DFT results

When the I_N defect in ThNI (space group P4/nmm) (at the defect's most favorable μ limit) is calculated with r²SCAN+rVV10 with HSE06 band edges, the defect formation energy of the +2 charge state for EF at the valence band edge is 0.66 eV and the defect formation energy of the +1 charge state for EF at the valence band edge is 3.62 eV. We ran DFT (r2SCAN) on IrPb2KO6 (space group Pnnm) and found that its partial DOS of Pb 6s states at EF per eV and Pb atom is 0.10, its partial DOS of Pb 6p states at EF per eV and Pb atom is 0.079, its partial DOS of Ir 5d states at EF per eV and Ir atom is 0.60 and its partial DOS of O 2p states at EF per eV and O atom is 0.15. We ran DFT (r2SCAN) on Al8Fe4Er (space group I4/mmm) and found that its Drude plasma energy ħΩ_p is 3.97 eV, its root-mean-square Fermi velocity is 4.38 ×10⁵ m/s, its λ × ρ0 is 15.4 ×10⁻¹⁶ Ω m², its minimum plasma frequency is 3.02 eV, its maximum plasma energy ħω_p is 4.37 eV and its resistivity–mean free path product along the best axis is 12.8 ×10⁻¹⁶ Ω m². We ran r²SCAN+U on RhCo2NiO6 (space group R3) and found that its nearest-neighbour Co–O distance is 1.91 Å, its nearest-neighbour Rh–O distance is 1.97 Å and its nearest-neighbour Ni–O distance is 1.98 Å.